DFT results

Q: What does r²SCAN+rVV10 give for MnAs2S4 (C2/m, #12)?
A: The calculated slope of the minimum direct gap vs. ln(V/V_0) is -2.83 eV, the d ln μ/d ln V of the magnetic moment μ is 0.08 and the bulk modulus B is 23.2 GPa.

Task: estimate the r²SCAN+rVV10 result for In(TeO3)F (P21/c).
Answer: calculated slope of the minimum direct gap vs. ln(V/V_0) 0.43 eV and bulk modulus B 31.7 GPa

Q: What does r²SCAN+rVV10 give for Zn4MnTe4Se (I-4, #82)?
A: The calculated slope of the minimum direct gap vs. ln(V/V_0) is -4.39 eV, the d ln μ/d ln V of the magnetic moment μ is 0.08 and the bulk modulus B is 52.6 GPa.

Q: What does r²SCAN give for BaY2PtO5 (P4/mbm, #127)?
A: The calculated slope of the minimum direct gap vs. ln(V/V_0) is -1.08 eV and the bulk modulus B is 149 GPa.

Task: estimate the r²SCAN+rVV10 result for Ba4Ge3S9Cl2 (P63, #173).
Answer: calculated slope of the minimum direct gap vs. ln(V/V_0) 0.33 eV and bulk modulus B 28.9 GPa